## IrPtIn2 [P4/mmm]
r2SCAN results
absorptive part of the interband relative permittivity at 3 eV: 12
absorptive part of the interband relative permittivity at 5 eV: 8.3

## C10H17N7O2 [P-1, #2]
HSE06 results
theoretical band-gap energy: 2.91 eV